Simulation summary

## B [Pnnm]
r2SCAN meta-GGA results
modulus of elasticity in shear: 247 GPa
Young's modulus of elasticity: 544 GPa
measured: B (amorphous): Young's modulus 440 GPa (in tension); B (phase not stated): shear modulus 201 GPa (ceramic, ultrasonic velocity)

## tetragonal Mg₄RhPtAgCd [P4/mmm, No. 123]
r2SCAN meta-GGA results
modulus of elasticity in shear: 33 GPa
Young's modulus of elasticity: 89 GPa

## Sc6PTe3S2 [C2/m]
r2SCAN meta-GGA results
modulus of elasticity in shear: 52.6 GPa
Young's modulus of elasticity: 130 GPa
lateral contraction ratio ν: 0.24
ρ: 4.81 g cm⁻³
modulus of hydrostatic compression: 82.7 GPa
A_U: 0.50

## tetragonal intermetallic Hf₂MoRu [P4/mmm, No. 123]
r2SCAN meta-GGA results
modulus of elasticity in shear: 82.0 GPa
Young's modulus of elasticity: 215 GPa
lateral contraction ratio ν: 0.31
ρ: 13.2 g cm⁻³
modulus of hydrostatic compression: 188 GPa
A_U: 0.05

## Cs4SCl2 [Cmmm]
r²SCAN+rVV10 results
modulus of elasticity in shear: 4 GPa
Young's modulus of elasticity: 10 GPa

## tetragonal intermetallic WCr₂ [I4/mmm, No. 139]
r2SCAN meta-GGA results
modulus of elasticity in shear: 121 GPa
Young's modulus of elasticity: 298 GPa

## triclinic NiPS₄ [P-1, No. 2]
r²SCAN+rVV10 results
modulus of elasticity in shear: 9.6 GPa
Young's modulus of elasticity: 24.2 GPa
lateral contraction ratio ν: 0.26
ρ: 2.50 g cm⁻³
modulus of hydrostatic compression: 9.9 GPa
A_U: 8.3

## Y8Zn2In [C2/m]
r2SCAN meta-GGA results
modulus of elasticity in shear: 29.1 GPa
Young's modulus of elasticity: 72.8 GPa
lateral contraction ratio ν: 0.25
ρ: 5.17 g cm⁻³
modulus of hydrostatic compression: 48.8 GPa
A_U: 0.72

## hexagonal intermetallic Sc₄Ni₂Al [P6₃/mmc, No. 194]
r2SCAN meta-GGA results
modulus of elasticity in shear: 36.2 GPa
Young's modulus of elasticity: 95.5 GPa
lateral contraction ratio ν: 0.32
ρ: 4.22 g cm⁻³
modulus of hydrostatic compression: 88.4 GPa
A_U: 0.03

## monoclinic Zn₂Ge₂As₃P [C2, No. 5]
r2SCAN meta-GGA results
modulus of elasticity in shear: 47 GPa
Young's modulus of elasticity: 115 GPa

## cubic indium rhodium sulfide InRh₄S₈ [F-43m, No. 216]
r2SCAN meta-GGA results
modulus of elasticity in shear: 21.9 GPa
Young's modulus of elasticity: 60.1 GPa
lateral contraction ratio ν: 0.37
ρ: 5.05 g cm⁻³
modulus of hydrostatic compression: 78.5 GPa
A_U: 0.73

## Sc2CBr [P63/mmc]
r2SCAN meta-GGA results
modulus of elasticity in shear: 64 GPa
Young's modulus of elasticity: 155 GPa